Computed values

Within r2SCAN, AlGaTe2 (P4/nmm) (superlattice with 2/2 periodicity) is found to have a volume of 25 Å^3/atom.
Within r2SCAN+D3(BJ), C6H10Cl4N4Pd (P-1) (at 1.5 GPa) is found to have a volume of 11 Å^3/atom.